Task: estimate the r2SCAN+rVV10 result for ThN(110) on top of V2MoO8(010).
Answer: shortest interatomic distance across the interface 2.19 Å and dipole potential step across the interface -3.02 eV

Task: estimate the r2SCAN with spin–orbit coupling result for Sn4GeTe5 in I4 (remark: The undoped crystal's own electrons and holes change the coefficient by 10 μV/K or more up to 10¹⁹ per cm³ at 600 K and up to 10²⁰ at 900 K, and the second set's often at heavier doping and lower temperature too. Those values hang on the gap, and on giving electrons and holes the same relaxation time. r2SCAN usually makes a gap too narrow. HSE06 gives these bands a gap of 0.35 eV).
Answer: intrinsic a-axis thermopower at room temperature 81 μV K⁻¹, intrinsic a-axis thermopower at 600 K 83 μV K⁻¹, intrinsic a-axis thermopower at 900 K 61 μV K⁻¹, undoped thermopower at room temperature with ∇T along c 25 μV K⁻¹, undoped thermopower at 600 K with ∇T along c 45 μV K⁻¹ and undoped thermopower at 900 K with ∇T along c 50 μV K⁻¹

Q: What does r2SCAN+rVV10 give for Ba3SiO in R-3?
A: The formation enthalpy is -1.2 eV/atom.

Q: What does r2SCAN+rVV10 give for C2H18N8O8P2 in P-1?
A: The bulk modulus B is 19 GPa.